{"compound": "thallium manganese scandium selenide (TlMnScSe3)", "space_group": "No. 63", "method": "r2SCAN+rVV10", "maximum spin moment within an atomic sphere [μB]": 4.03}
{"compound": "cobalt vanadium telluride (CoV2Te6)", "space_group": "No. 12", "method": "r2SCAN+rVV10", "single-layer total magnetization [μB per formula unit]": 2.76, "layer thickness z_max − z_min from atomic coordinates [angstrom]": 3.64, "interlayer d-spacing of the bulk [angstrom]": 6.19, "minimum interlayer atom–atom distance [angstrom]": 3.70}
{"compound": "dicalcium aluminate", "space_group": "No. 71", "method": "HSE06", "computed bandgap energy [eV]": 3.79}
{"compound": "zinkosite (zinc sulfate)", "method": "r2SCAN", "computed bandgap energy [eV]": 4.84}
{"compound": "Sr12Ag6Al", "space_group": "Im-3", "method": "r2SCAN", "main component V_zz of the EFG tensor at Al [×10²¹ V/m²]": 0.00}
{"compound": "Ba2MgZrSe5", "space_group": "Cmc21", "method": "r2SCAN+rVV10", "magnitude of C_Q(Zr) [MHz]": 31.4, "highest NQR transition frequency for Zr [MHz]": 9.15}
{"compound": "sodium lithium yttrium antimonide (NaLi2YSb2)", "space_group": "No. 164", "method": "vdW-DF-C09", "cell volume per atom [A^3/atom]": 22.3}
{"compound": "intermetallic NbMnCoGa", "space_group": "No. 119", "method": "r2SCAN", "d ln M/d ln V": 1.92, "bulk modulus [GPa]": 146}
{"compound": "CuGaSiSe4", "space_group": "No. 82", "system": "negative charge carriers (e⁻)", "method": "HSE06 + SOC", "Seebeck coefficient S at T = 600 K and doping concentration 1e+18 cm⁻³ [μV/K]": -432, "Seebeck coefficient S at T = 600 K and doping concentration 1e+19 cm⁻³ [μV/K]": -248, "Seebeck coefficient S at T = 600 K and doping concentration 1e+20 cm⁻³ [μV/K]": -133, "Seebeck coefficient S at T = 600 K and doping concentration 1e+21 cm⁻³ [μV/K]": -73}
{"compound": "Mg3SeS2", "space_group": "Immm", "system": "N on Se's site", "method": "HSE06", "remark": "further charges may be stable", "charge-state transition level (-1/0) referenced to the VBM [eV]": 0.37, "charge-state transition level (-1/0) under the CBM [eV]": 2.85}
{"compound": "manganese gallium boride (MnGaB)", "space_group": "No. 65", "system": "(1 1 0)-oriented surface, 5.5 Å film", "method": "HSEsol", "largest atomic spin magnetic moment [μB]": 3.427}
{"compound": "intermetallic CoIrPt6", "space_group": "No. 139", "method": "r2SCAN", "N(E_F) [per eV per atom]": 0.74}
{"compound": "intermetallic Mg2ZrCu", "space_group": "No. 139", "method": "PBEsol", "B_0 [GPa]": 72}
{"compound": "intermetallic HfNiPb", "space_group": "No. 216", "method": "r2SCAN", "hull distance [meV/atom]": 0.0, "energy of cohesion [eV/atom]": 5.01, "D_calc [g/cm³]": 12.62, "ΔE_f with SOC [eV/atom]": -0.403}
{"compound": "calcium molybdenum oxide (Ca2MoO5)", "space_group": "No. 5", "method": "r2SCAN + SOC", "valence-band spin-splitting energy [meV]": 0.00, "conduction band spin-splitting energy [meV]": 70, "spin-splitting parameter α of the conduction band [eV Å]": 0.40}
{"compound": "potassium lutetium double molybdate", "space_group": "No. 164", "method": "r2SCAN", "energy separation between the two highest valence bands [eV]": 0.00}